First-principles data

r2SCAN+rVV10 run on ThSiTe [I4/mmm] finished: R at λ = 450 nm = 48 %, R at λ = 550 nm = 40 %, R at λ = 633 nm = 36 %, R at λ = 650 nm = 36 %
r²SCAN run on Ca-Sc-Li-Ga compound CaScLi2Ga2 [P-3m1], +3% (0001) biaxial strain finished: DOS near E_F (about ±0.2 eV) = 0.582 states/eV per atom, energy difference ΔE with respect to the unstrained lattice = 13.12 meV per atom, average in-plane stress (tensile positive) = 3.084 GPa
r²SCAN run on nickel tantalum sulfide (Ni2Ta9S6) [P-62m], (10-10) slab, terminated by TaS2 over Ta finished: electron work function = 4.73 eV
r2SCAN+rVV10 shifted to the HSE06 gap run on C12H10CuN6S2 [C2/c] finished: calculated optical absorption onset relative to E_g = 0.01 eV, absorption threshold for vertical transitions at α = 10 μm⁻¹ = 3.37 eV, α at 589 nm (direct transitions only) = 0.00 per μm, ideal solar cell efficiency for a 0.5 μm thick absorber with direct absorption only = 13.0 %
r2SCAN+rVV10 run on GeSiTe3 [P-31m] finished: rms vibrational amplitude of germanium in the c direction at 298 K = 0.164 Å, u_rms of Ge perpendicular to c at 298 K = 0.118 Å, rms vibrational amplitude of silicon in the c direction at 298 K = 0.133 Å, u_rms of Si perpendicular to c at 298 K = 0.105 Å, rms vibrational amplitude of tellurium in the c direction at 298 K = 0.133 Å, u_rms of Te perpendicular to c at 298 K = 0.113 Å
r²SCAN run on Sr2Al2O5 [Ima2] finished: static relative permittivity = 14.6
r²SCAN run on magnesium mercury molybdenum sulfide (Mg8Hg3MoS12) [P1] finished: volume = 23.4 Å3/atom
r²SCAN run on La-Cu-Ag compound La2CuAg2 [Amm2] finished: mean Bader basin volume V_Bader of La = 24.2 Å^3, mean Bader basin volume V_Bader of Cu = 20.2 Å^3, mean Bader basin volume V_Bader of Ag = 27.3 Å^3
r²SCAN run on tantalum copper germanide (TaCuGe) [Pnma] finished: bulk modulus = 187 GPa
r²SCAN run on Pd3Ag2Au4 [C2/m] finished: Pd 4d projected DOS at the Fermi level (states/eV per Pd atom) = 0.35, Ag 4d projected DOS at the Fermi level (states/eV per Ag atom) = 0.041, Au 5d projected DOS at the Fermi level (states/eV per Au atom) = 0.078
r²SCAN run on magnesium nickel phosphide (MgNiP) [P-62m] finished: R at λ = 450 nm = 41 %, R at λ = 550 nm = 39 %, R at λ = 633 nm = 31 %, R at λ = 650 nm = 30 %
r2SCAN+rVV10 with HSE06 band edges run on LaSbS2Br2 [P2_1/c], Br_S defect, on the 4e position, fractional coordinates 0.16, 0.07, 0.81 (remark: further charges may be stable) finished: emission linewidth at 300 K for hole capture by the 0 charge state = 0.46 eV
r²SCAN run on Zr-Pd-Al compound Zr4PdAl [I422] finished: ε_2^inter(3 eV) = 12, ε_2^inter(5 eV) = 8.5
r²SCAN run on calcium lanthanum cobalt germanide (CaLaCo4Ge4) [P4/mmm] finished: d ln M/d ln V = 2.98, inverse volume compressibility = 95.1 GPa
r2SCAN+rVV10 run on potassium silver plutonium telluride (K2Ag2PuTe4) [C2/m] finished: hole effective mass along the b axis = 0.41 m_0, m_h* (5° from a) = 2.2 m_0, hole effective mass at 5° from the c* axis = 6.1 m_0
r²SCAN run on Y-Cu-Ga compound YCuGa3 [I-4m2] finished: occupation n_4d per Y atom = 2.1, centroid of the occupied Y 4d PDOS (E_F = 0) = -2.52 eV, occupation n_3d per Cu atom = 9.7, centroid of the occupied Cu 3d PDOS (E_F = 0) = -3.43 eV, occupation n_4s per Ga atom = 1.0, centroid of the occupied Ga 4s PDOS (E_F = 0) = -7.50 eV
r2SCAN, with independent particles run on Rh-Ag-In compound Rh4AgIn5 [P3m1] finished: film extinction coefficient at 193 nm = 1.79, real part of the film's complex refractive index at 193 nm = 1.59, film thickness required to reach an optical density of 3 at 193 nm = 61 nm
MS0 run on Ta-V-W-Ru compound TaVWRu [P4mm], uniaxial strain ∥ [110]: -4.5% finished: volume = 14.7 Å3/atom
r2SCAN+U run on barium cobalt oxide (BaCo3O6) [C2/m] finished: bulk/shear modulus ratio = 2.12, longitudinal speed of sound = 6.03 km/s, transverse wave speed c_T = 3.25 km/s, average speed of sound = 3.62 km/s, Debye temperature = 462 K, glass limit of κ_lat = 1.3 W/m·K
HSE06 run on disilver trioxide [Fdd2] finished: a-axis lattice thermal conductivity at 300 K (BTE, HSE06) = 42.55 W/m·K, lattice thermal conductivity κ_b at 300 K from HSE06 BTE calculations = 31.46 W/m·K, HSE06 lattice thermal conductivity κ_lat in the c direction at 300 K from the phonon Boltzmann equation = 16.50 W/m·K, phonon MFP at 50% of cumulative κ_L at 300 K from the HSE06 Boltzmann transport equation = 113.2 nm, average isotopically pure lattice thermal conductivity at 300 K (BTE, HSE06) = 30.84 W/m·K, relative contribution of four-phonon processes to the scattering of heat-carrying modes at 300 K, from the Boltzmann transport equation with HSE06 = 5.1 %
r²SCAN run on Th-Co compound ThCo [Cmcm], (010) slab, terminated by Th over Co finished: tensile surface stress τ averaged over in-plane directions = 2.4 N/m
GW (G0W0@r2SCAN) run on K3SiF7 [P4/mbm] finished: calculated band gap E_g = 11.06 eV
r²SCAN run on SnGeO4 [Cmmm] finished: pressure derivative of the band gap = 52.3 meV/GPa, calculated V(dE_g/dV) = -11.8 eV, calculated hydrostatic deformation potential of the lowest direct gap (dE/d ln V) = -11.8 eV, inverse volume compressibility = 226 GPa
BLYP run on Ca-Ag compound Ca2Ag [Pnma] finished: DOS near E_F (about ±0.4 eV) = 0.833 states/eV per atom
r²SCAN run on Sr-Ag-In compound Sr12Ag6In [Im-3] finished: wavelength at the reflectance minimum = 700 nm, reflectivity at the dip wavelength = 55 %
r2SCAN+rVV10 shifted to the HSE06 gap run on C13H15N3O8 [P-1] finished: refractive index extrapolated to infinite wavelength = 1.73, high-frequency dielectric constant = 2.99, refractive index at 589 nm = 1.77, birefringence in the long-wavelength limit = 0.374, refractive-index anisotropy at 589 nm = 0.414, V-number = 25
r²SCAN run on Ca-Ir-In-Ga compound CaIrIn2Ga2 [Pmma], iridium-193 Mössbauer spectra finished: Ir IS vs. Ir metal = -0.15 mm/s
r2SCAN+rVV10 run on amorphous Ga52Zn27Sn16In5 oxide (remark: a learned potential made the glass) finished: material density = 5.693 g/cm3, Young's modulus = 109.149 GPa, cation coordination number (mean) = 4.767, average bond distance = 1.966 Å, formation energy per atom = -1.853 eV per atom
HSE06 run on Sc-Ag-Al compound ScAg2Al3 [P6/mmm] finished: DOS near E_F (about ±0.2 eV) = 0.250 states/eV per atom
r2SCAN shifted to the HSE06 gap run on SrVO2(PO4) [P2_1/c] finished: absorption threshold for vertical transitions at α = 1 μm⁻¹ = 4.21 eV, calculated optical absorption onset relative to E_g = 0.13 eV, absorption threshold for vertical transitions at α = 10 μm⁻¹ = 4.44 eV, α at 589 nm (direct transitions only) = 0.00 per μm, ideal solar cell efficiency for a 0.5 μm thick absorber with direct absorption only = 0.0 %
r²SCAN run on TiTaN [Pmn21] finished: shear modulus = 150 GPa, Young's modulus = 374 GPa
r2SCAN+U run on MgMnF6 [R-3], at 300 K finished: lattice heat conductivity = 8.5 W/m·K, lattice thermal conductivity without isotope scattering = 8.5 W/m·K, κ_ph with boundary scattering for 100 nm grains = 6.3 W/m·K, lattice thermal diffusivity α_L = 3.0 mm²/s, isochoric heat capacity per unit volume = 2.78 MJ/(m³ K), anharmonic phonon linewidth as a percentage of phonon frequency (weighted by heat capacity) = 2.0